DFT results

Compound  Space group  Case  Theory  Remark  Result
monoclinic Y(SeO3)F  P2_1/m  Cl_O defect, Wyckoff 2e, fractional coordinates (0.08, 0.25, 0.48), defect formation energy minimized over allowed chemical potentials  r2SCAN with HSE06 band edges  -  formation energy with Fermi level at valence band top (charge +1) -0.42 eV; formation energy with Fermi level at valence band top (charge 0) 1.82 eV; formation energy with Fermi level at valence band top (charge -1) 5.00 eV
B-Ta2O5  -  Zn_Ta defect, at the defect's most favorable μ limit  r2SCAN with HSE06 band edges  further charges may be stable  formation energy with Fermi level at valence band top (charge +2) 2.11 eV; formation energy with Fermi level at valence band top (charge +1) 3.40 eV; formation energy with Fermi level at valence band top (charge 0) 4.95 eV; formation energy with Fermi level at valence band top (charge -1) 6.79 eV; formation energy with Fermi level at valence band top (charge -3) 9.35 eV
tetragonal Mg2NF  I4_1/amd  F_i defect, at the defect's most favorable μ limit  r2SCAN with HSE06 band edges  -  formation energy with Fermi level at valence band top (charge -1) 4.28 eV
CdGaSbSe  R3m  N on Se's site, in the growth that favours it most  r2SCAN+rVV10 with HSE06 band edges  -  formation energy with Fermi level at valence band top (charge 0) 2.21 eV; formation energy with Fermi level at valence band top (charge -1) 2.23 eV
monoclinic BaBiBS4  C2/m  Ba_Bi defect, at the defect's most favorable μ limit  r2SCAN with HSE06 band edges  -  formation energy with Fermi level at valence band top (charge +1) -0.25 eV; formation energy with Fermi level at valence band top (charge -1) 1.61 eV
BiCuPdSe3  P212121  interstitial Se, in the growth that favours it most  r2SCAN with HSE06 band edges  -  formation energy with Fermi level at valence band top (charge +2) 1.78 eV; formation energy with Fermi level at valence band top (charge +1) 1.45 eV; formation energy with Fermi level at valence band top (charge 0) 1.89 eV; formation energy with Fermi level at valence band top (charge -1) 3.46 eV; formation energy with Fermi level at valence band top (charge -2) 4.41 eV
kyawthuite (BiSbO4)  -  Cl_O defect, Wyckoff position 8f (0.19, 0.46, 0.68), at the chemical potential limit most favorable to the defect  r2SCAN with HSE06 band edges  -  formation energy with Fermi level at valence band top (charge +1) -0.35 eV; formation energy with Fermi level at valence band top (charge -1) 7.54 eV
Li4GeO4  Cmcm  Fe on Li's site, site 8g at 0.15 0.27 0.25, in the growth that favours it most  r2SCAN with HSE06 band edges  -  formation energy with Fermi level at valence band top (charge +3) -3.17 eV; formation energy with Fermi level at valence band top (charge +2) -4.03 eV; formation energy with Fermi level at valence band top (charge +1) -2.12 eV; formation energy with Fermi level at valence band top (charge 0) 2.37 eV; formation energy with Fermi level at valence band top (charge -1) 7.99 eV; formation energy with Fermi level at valence band top (charge -2) 13.93 eV
cubic La3YO6  Ia-3  Mg_La defect, at the defect's most favorable μ limit  r2SCAN with HSE06 band edges  -  formation energy with Fermi level at valence band top (charge +1) 1.83 eV; formation energy with Fermi level at valence band top (charge 0) 2.82 eV; formation energy with Fermi level at valence band top (charge -1) 3.91 eV
tetragonal Li8N2Se  I4_1md  S_N defect, at the defect's most favorable μ limit  r2SCAN with HSE06 band edges  further charges may be stable  formation energy with Fermi level at valence band top (charge +1) -0.73 eV; formation energy with Fermi level at valence band top (charge 0) 2.26 eV
orthorhombic MgZn2O3  Imm2  Cl_O defect, Wyckoff position 4d (0, 0.17, 0.75), growth conditions most favorable for the defect  r2SCAN with HSE06 band edges  further charges may be stable  formation energy with Fermi level at valence band top (charge +1) -1.51 eV; formation energy with Fermi level at valence band top (charge 0) 1.63 eV
α-quartz-type GaAsO4  P3_121  Vac_O defect, Wyckoff 6c, x = 0.1, y = 0.7, z = 0.79, in the chemical potential limit that most favors the defect  r2SCAN with HSE06 band edges  further charges may be stable  formation energy with Fermi level at valence band top (charge +2) -3.80 eV; formation energy with Fermi level at valence band top (charge +1) -1.10 eV; formation energy with Fermi level at valence band top (charge 0) 1.31 eV
orthorhombic ordered Cd0.25Zn0.75O  Pmn2_1  Ni_Zn defect, Wyck. 2a, frac. coords. 0 0.82 0.5, most defect-favoring growth limit  r2SCAN with HSE06 band edges  further charges may be stable  formation energy with Fermi level at valence band top (charge +1) -0.76 eV; formation energy with Fermi level at valence band top (charge 0) 0.66 eV